First-principles data

When CaPtSn (Pnma, orthorhombic) is calculated with r2SCAN, the energy above hull is 0.0 meV/atom, the cohesive energy is 4.68 eV/atom, the states at Fermi level is 0.38 per eV per atom, the unenhanced Sommerfeld coefficient is 2.67 mJ/(mol K²), the density is 8.75 g/cm³ and the formation energy with spin-orbit coupling is -0.979 eV/atom.